First-principles data

Q: What does r²SCAN+U+rVV10 give for Cu2 I2 O4 Sr3 in I4/mmm, tetragonal?
A: The total spin moment per formula unit is 0.00 μB.